{"formula": "Pd₂ZnSi", "sg": "Cmcm, No. 63", "xc": "r2SCAN meta-GGA", "width of hyperbolic range [eV]": 0.00, "mean interband ε2 from 800 to 2500 nm": 35}
{"formula": "NiRu₃Sb₁₂", "sg": "R3̄, No. 148", "xc": "r2SCAN+rVV10", "states at the Fermi level per eV per atom of its element (Ni 3d)": 0.12, "states at the Fermi level per eV per atom of its element (Ru 4d)": 1.00, "states at the Fermi level per eV per atom of its element (Sb 5s)": 0.017, "states at the Fermi level per eV per atom of its element (Sb 5p)": 0.55}
{"formula": "Cs₃Ce₂TbS₆", "sg": "C2/m, No. 12", "xc": "r2SCAN+rVV10 shifted to the HSE06 gap", "remark": "4f levels left out", "onset of direct absorption at 1 per μm [eV]": 3.05, "calculated onset above band gap [eV]": 0.19, "onset of direct absorption at 10 per μm [eV]": 5.22, "direct absorption at 589 nm [per μm]": 0.00, "efficiency of an ideal solar cell 0.5 μm thick by direct absorption [%]": 3.9}
{"formula": "MgCl2·H2O", "sg": "Pnma", "case": "(100) surface, ending in Cl over H, from the bulk band edges", "xc": "HSE06 hybrid DFT", "surface electron affinity [eV]": 1.4}
{"formula": "C₁₃H₁₃NO₃", "sg": "P2₁, No. 4", "xc": "r2SCAN+rVV10", "energy of formation [eV per atom]": -0.2}
{"formula": "CeCoFe2O6", "sg": "Pnn2", "xc": "r2SCAN meta-GGA", "Curie temperature [K]": 532, "mean field temperature [K]": 776, "Curie Weiss temperature [K]": -594, "magnon bandwidth [meV]": 104}
{"formula": "HfTeSe₄", "sg": "C2/m, No. 12", "case": "ultrathin sheet, 3L", "xc": "r2SCAN+D3(BJ)", "cleavage energy [J/m²]": 0.3}
{"formula": "LaAlI₆", "sg": "P1̄, No. 2", "xc": "r2SCAN+U ΔSCF, scaled to measurement", "estimated energy of Ce³⁺'s lowest 4f-5d absorption [eV]": 3.19}
{"formula": "Pd₅Pt₂Zn₄", "sg": "C2/m, No. 12", "xc": "r2SCAN meta-GGA", "mean interband ε2 from 800 to 2500 nm": 36}
{"formula": "Al₀.₅₆₂₅In₀.₄₃₇₅P/GaP₀.₂₅As₀.₇₅ interface, strained to GaAs (001)", "xc": "HSE06+SOC", "hole barrier from the first layer into the second [eV]": -0.733, "calculated first layer's gap [eV]": 2.177, "calculated second layer's gap [eV]": 1.506}
{"formula": "Ba₇Fe₆S₁₄", "sg": "C2/c, No. 15", "xc": "r2SCAN+rVV10", "mean Bader charge (Ba) [e]": 1.51, "mean Bader charge (Fe) [e]": 1.03, "mean Bader charge (S) [e]": -1.19}
{"formula": "Ga4NP3", "sg": "Cm", "case": "S substituting for P (site 6 of 6), 1 in 12", "xc": "r2SCAN meta-GGA", "lattice constant a [Å]": 12.21, "lattice constant b [Å]": 3.726, "lattice constant c [Å]": 12.73, "mean distance from the doped site to its 4 nearest neighbours [Å]": 2.430, "change in volume per atom [%]": 0.628}
{"formula": "Y4SiSe3", "sg": "R-3m", "xc": "DFT (PBEsol)", "density [g/cm³]": 5.49, "energy above competing phases [meV/atom]": 58, "states at Fermi level [per eV per atom]": 0.31}
{"formula": "Ra₂Pd₂Au", "sg": "Cmce, No. 64", "xc": "r2SCAN meta-GGA", "energy of formation [eV per atom]": -0.6}
{"formula": "Y₄ZrAs₅", "sg": "I4/m, No. 87", "xc": "r2SCAN meta-GGA", "volume [Å³ per atom]": 24}
{"formula": "Pm-3m YPd3(100) on Fm-3m MgO(100)", "xc": "r2SCAN+rVV10", "shortest distance across [Å]": 2.36, "interface dipole [eV]": 1.63}
{"formula": "BiAlO₂S", "sg": "P4mm, No. 99", "xc": "r2SCAN meta-GGA", "volume [Å³ per atom]": 15}
{"formula": "Ag₆MgS₄", "sg": "P4₂/nmc, No. 137", "xc": "r2SCAN meta-GGA", "remark": "has imaginary modes", "most imaginary phonon frequency [cm-1]": -48, "highest phonon frequency [cm-1]": 398, "highest longitudinal phonon frequency at gamma [cm-1]": 398}
{"formula": "monoclinic molybdenum dioxide (100) deposited on lithium niobite (0001)", "xc": "r2SCAN+rVV10", "shortest distance across [Å]": 2.01, "interface dipole [eV]": 2.69}
{"formula": "BeZnGe2Sb4", "sg": "I-4", "xc": "SevenNet-l3i5 (machine-learned potential)", "shear modulus (Hill average) [GPa]": 13.77, "Young's modulus (Hill average) [GPa]": 36.97, "elastic constant C11 [GPa]": 50.73, "elastic constant C12 [GPa]": 33.75, "elastic constant C13 [GPa]": 32.20, "elastic constant C33 [GPa]": 53.65}
{"formula": "pyrite-type RhSe₂", "xc": "rVV10", "lattice constant a [Å]": 6.172, "measured": "a = 5.964 Å (C2)"}
{"formula": "Mg2SnBi", "sg": "Cmcm", "xc": "HSE06 hybrid DFT", "calculated band gap with spin-orbit coupling [eV]": 0.00}
{"formula": "Ca₂La₃Bi₃", "sg": "P6₃/mcm, No. 193", "xc": "r2SCAN+rVV10", "resistivity times mean free path along worst axis [×10⁻¹⁶ Ω m²]": 80.4, "spin polarisation of current [%]": 49}
{"formula": "CsRb3H4Se4", "sg": "P1", "case": "-1% uniaxial strain along [100]", "xc": "r2SCAN meta-GGA", "lattice constant a [Å]": 7.179, "lattice constant b [Å]": 7.260, "density [g/cm³]": 3.217, "mean distance to the nearest neighbour [Å]": 2.031, "longest distance from Rb to its first shell of neighbours [Å]": 3.881, "mean transverse strain [%]": 0.129}